[GGA-PBEsol] monoclinic MgV2Se4 (space group C2/m): unit cell volume (Z = 2) = 259.3 Å³, volume per atom = 18.52 Å³
[PET-MAD-S 1.6 (machine-learned potential)] PtSi (space group Fm-3m): unit cell volume = 126.2 Å³, number of formula units Z = 4, volume per atom = 15.77 Å³